| Formula | Symmetry | Theory | E_BP − E_CBM (shifted) [eV] |
|---|---|---|---|
| Be2Si2AsP3 | C2 | derived from HSE06 and from an estimate of the branch point (r2SCAN) | -1.124 |